Computed values

compound, space group, method, cell volume (Z = 2) [Å³], volume per atom [Å³]
BaEuAg₂, #31, r²SCAN, 258.9, 32.36